First-principles data

Task: estimate the r²SCAN result for BaSrTi2O6 [R3m].
Answer: conventional cell volume (hexagonal axes, 30 atoms) 374.6 Å³

Q: What does r2SCAN+U give for zinc-blende cobalt(II) oxide?
A: The cell volume is 94.88 Å³, the number of atoms in the cell is 8 and the volume per atom is 11.86 Å³.

Q: What does GGA-PBEsol give for TaSbO5 [Pmc21]?
A: The unit-cell volume is 193.2 Å³ and the number of atoms in the cell is 14.

Q: What does r2SCAN+U give for triclinic copper cobalt scandium fluoride CuCoScF7 [P-1, #2]?
A: The conventional cell volume (Z = 2) is 241.2 Å³ and the volume per atom is 12.06 Å³.

Q: What does MACE-MPA-0+D3(BJ) (machine-learned potential) give for tetragonal ScSiGeNbO8 [I-4m2, #119]?
A: The unit cell volume is 266.6 Å³ and the number of atoms in the cell is 24.

Q: What does HISS give for tetragonal Ba2Pd4Sn3Bi intermetallic [P-4m2, #115]?
A: The cell volume V is 249.6 Å³ and the number of formula units Z is 1.

Task: estimate the r²SCAN result for tetragonal ZrCd2 intermetallic [I4_1/amd, #141].
Answer: cell volume V 512.2 Å³ and number of atoms in the cell 24

Q: What does PET-OMat-S (machine-learned potential) give for hexagonal titanium aluminum carbide TiAlC2 [P-6m2, #187]?
A: The volume of the unit cell (4 atoms) is 47.20 Å³ and the volume per atom is 11.80 Å³.

Task: estimate the rigid-ion Morse (force field) result for orthorhombic CaSr3Ge2O8 [Amm2, #38].
Answer: unit cell volume (28 atoms) 358.3 Å³

Q: What does rev-vdW-DF2 give for cubic SbSi15F64 [P-43m, #215]?
A: The conventional cell volume is 1302 Å³, the number of atoms in the cell is 80 and the volume per atom is 16.28 Å³.

Task: estimate the TM result for Hf3VN [Pm-3m].
Answer: unit-cell volume (5 atoms) 83.36 Å³

Task: estimate the r²SCAN result for orthorhombic TiWTc intermetallic [Cmcm, #63].
Answer: volume of the conventional unit cell 182.9 Å³ and number of atoms in the cell 12

Task: estimate the r2SCAN+rVV10 result for orthorhombic SnRbBrCl2 [Pnma, #62].
Answer: cell volume 606.6 Å³ and number of atoms in the cell 20

Q: What does r2SCAN+U give for monoclinic potassium nickel oxide K2NiO3 [C2/c, #15]?
A: The cell volume is 357.4 Å³ and the number of formula units Z is 4.

Q: What does r²SCAN give for monoclinic ThPo2Br2 [C2/m, #12]?
A: The unit cell volume (20 atoms) is 787.6 Å³.

Task: estimate the GGA-PBEsol result for tetragonal beryllium cadmium mercury selenide Be2CdHgSe4 [I-4, #82].
Answer: unit cell volume (16 atoms) 348.0 Å³ and volume per atom 21.75 Å³